Calculated properties

When Cu2O (space group Pn-3m) is calculated with r2SCAN, the conventional cell volume is 77.67 Å³, the number of atoms in the cell is 6 and the volume per atom is 12.94 Å³.

When CdBeO2 (space group Pna2_1) is calculated with r2SCAN, the conventional cell volume (16 atoms) is 168.0 Å³ and the volume per atom is 10.50 Å³.

We ran HSE06 on V4Ru6ZnIn (space group I4/mmm) and found that its conventional cell volume (24 atoms) is 331.0 Å³ and its volume per atom is 13.79 Å³.

We ran SG4 on Cr5Cu (space group Cmmm) and found that its conventional cell volume is 135.1 Å³, its number of formula units Z is 2 and its volume per atom is 11.26 Å³.

When NbCuAl (space group P4/nmm) is calculated with PBEsol, the conventional cell volume (Z = 2) is 90.51 Å³.

When Li2MnScSe4 (space group P2/m) is calculated with r2SCAN, the conventional cell volume is 158.6 Å³ and the number of formula units Z is 1.

When LiAlS2 (space group P-3m1) is calculated with PBEsol, the conventional cell volume is 62.39 Å³ and the number of formula units Z is 1.

When Hf3TaP4 (space group P3m1) is calculated with BEEF-vdW, the conventional cell volume is 140.4 Å³ and the number of formula units Z is 1.

When MoAg (space group Cmmm) is calculated with PET-OMat-S (machine-learned potential), the conventional cell volume (4 atoms) is 65.72 Å³.

When SrSiAs2O8 (space group C2/m) is calculated with PBEsol, the conventional cell volume is 300.4 Å³, the number of formula units Z is 2 and the volume per atom is 12.52 Å³.

We ran r2SCAN+rVV10 on CrPoCl (space group Pmmn) and found that its conventional cell volume (Z = 2) is 155.2 Å³.

When CaPdRuSi2 (space group I-4m2) is calculated with PBEsol, the conventional cell volume is 165.9 Å³, the number of atoms in the cell is 10 and the volume per atom is 16.59 Å³.

When ZrTiSi (space group P4/nmm) is calculated with HISS, the conventional cell volume is 106.1 Å³ and the number of atoms in the cell is 6.

We ran r2SCAN on TiNb3Se2 (space group C2/m) and found that its conventional cell volume is 445.0 Å³ and its number of formula units Z is 4.

We ran r2SCAN on Zn2SnO4 (space group P4122) and found that its conventional cell volume (Z = 4) is 324.0 Å³.

We ran PET-OMat-S (machine-learned potential) on LiTiPtTl (space group F-43m) and found that its conventional cell volume is 266.0 Å³ and its number of atoms in the cell is 16.